Simulation summary

orthorhombic Dy<sub>2</sub>TiO<sub>5</sub> (Pnma) | r2SCAN (remark: 4f levels left out) | computed direct gap E<sub>g</sub>^dir: 3.99 eV